First-principles data

* Ag1 Al5 Te8 [P-42m, no. 111]: r2SCAN+rVV10 energy above the ground-state hull 8 meV/atom, cohesive energy 3.48 eV/atom, mass density 4.82 g/cm³, E_form (SOC) -0.472 eV/atom
* ZnRhPuO6 [P-31c]: r2SCAN energy above the ground-state hull 107 meV/atom, cohesive energy 4.79 eV/atom, mass density 8.13 g/cm³, E_form (SOC) -1.837 eV/atom
* Eu1 H6 Mn1 Na1 [F-43m, no. 216]: r2SCAN energy above the ground-state hull 0.0 meV/atom, cohesive energy 2.64 eV/atom, mass density 4.18 g/cm³
* C10H12N2 [Cc, no. 9]: r2SCAN+rVV10 energy above the ground-state hull 140 meV/atom, cohesive energy 4.84 eV/atom, mass density 1.31 g/cm³
* Ba3 Pt1 Se2 [Immm, no. 71]: r2SCAN+rVV10 energy above the ground-state hull 68 meV/atom, cohesive energy 4.85 eV/atom, mass density 6.10 g/cm³, E_form (SOC) -1.778 eV/atom
* C12H28N4O2P2 [P-1]: r2SCAN+rVV10 energy above the ground-state hull 160 meV/atom, cohesive energy 4.19 eV/atom, mass density 1.32 g/cm³
* ordered Ba0.5Sr1.5Si [Pmc21, no. 26]: r2SCAN energy above the ground-state hull 4 meV/atom, cohesive energy 3.26 eV/atom, mass density 3.63 g/cm³
* AgZnAlF6 [P-31c]: r2SCAN energy above the ground-state hull 32 meV/atom, cohesive energy 4.29 eV/atom, mass density 4.42 g/cm³